PBEsol predicts that triclinic GeHfSiO₆ in P1, no. 1 has a unit cell volume (9 atoms) of 142.9 Å³.
r2SCAN predicts that V4Fe4BiAs3 in P-43m has a volume of the unit cell of 173.1 Å³ and a number of formula units Z of 1.
r2SCAN+D3(BJ)-ATM+SOC gives monoclinic In₂Al in C2/c, no. 15 a volume of the unit cell of 274.9 Å³ and a number of formula units Z of 4.
HSEsol gives trigonal BaSn₂ in P3̄m1, no. 164 a unit cell volume of 103.2 Å³ and a number of atoms in the cell of 3.
BLYP gives α-NiS in P63/mmc a unit cell volume (4 atoms) of 58.56 Å³.
PET-OMAD-S+D3(BJ) (machine-learned potential) gives 3R-gallium selenide a cell volume V (hexagonal axes, 12 atoms) of 274.3 Å³.
r2SCAN predicts that hexagonal La₃AuGa₃Ge₂ in P6̄2m, no. 189 has a volume of the conventional unit cell (9 atoms) of 209.3 Å³ and a volume per atom of 23.26 Å³.
r2SCAN predicts that rhombohedral Ti₄ZnN₂ in R3̄m, no. 166 has a unit cell volume (hexagonal axes) of 266.1 Å³, a number of formula units Z of 3 and a volume per atom of 12.67 Å³.
PBEsol predicts that triclinic NaLi₃B₄O₈ in P1, no. 1 has a conventional cell volume of 167.0 Å³ and a number of formula units Z of 1.
HSE06 gives trigonal Cs₂NaAt₃ in P3̄m1, no. 164 a cell volume V (6 atoms) of 322.1 Å³.
MACE-MPA-0 (machine-learned potential) gives monoclinic Pt₂RuNiSi₄ in Pm, no. 6 a volume of the unit cell (8 atoms) of 113.9 Å³ and a volume per atom of 14.24 Å³.
r2SCAN gives cubic LiRhIn₂ in Fm3̄m, no. 225 a unit cell volume of 270.1 Å³ and a number of atoms in the cell of 16.